formula; case; theory; outward displacement of the outermost O atoms relative to the slab centre [angstrom]
Th2S3-type O3Ti2; (101) surface plane, O-terminated, with O and Ti beneath; r²SCAN+U; -0.02